- Fr4SnTe4 (I-42m): r²SCAN+rVV10 cell volume (Z = 2) 935.1 Å³
- GdCdSbO (P4/nmm, tetragonal): DFT-r2SCAN conventional cell volume 172.6 Å³, number of formula units Z 2
- LuVO3 perovskite: r²SCAN+U volume of the conventional unit cell 219.0 Å³, number of formula units Z 4, volume per atom 10.95 Å³
- trigonal Se (P3221): rev-vdW-DF2 unit cell volume 76.82 Å³, number of atoms in the cell 3
- RbVMo2O8 (P-3m1, trigonal): DFT-r2SCAN unit cell volume (12 atoms) 207.8 Å³
- In2GaAlP4 (P-4m2): GFN1-xTB (tight binding) unit-cell volume 190.7 Å³, number of formula units Z 1
- ZrTi2N3 (P-3m1, trigonal): PET-OMat-S (machine-learned potential) unit cell volume (Z = 1) 62.79 Å³, volume per atom 10.47 Å³
- Sr2ZnN2 (I4/mmm, tetragonal): r²SCAN+rVV10 unit cell volume 187.3 Å³, number of atoms in the cell 10
- Sr4Pt3Zn (Pmm2): DFT-r2SCAN cell volume (8 atoms) 220.1 Å³, volume per atom 27.51 Å³
- Sn5MgO6 (P4mm, tetragonal): r²SCAN+D3(BJ) cell volume 207.5 Å³, number of formula units Z 1, volume per atom 17.29 Å³
- HfSiC2 (R3m, rhombohedral): DFT-PBEsol volume of the conventional unit cell (hexagonal axes) 155.6 Å³, number of formula units Z 3
- RuAl2 (I4/mmm, tetragonal): MACE-MPA-0+D3(BJ) (machine-learned potential) conventional cell volume 80.17 Å³, number of formula units Z 2, volume per atom 13.36 Å³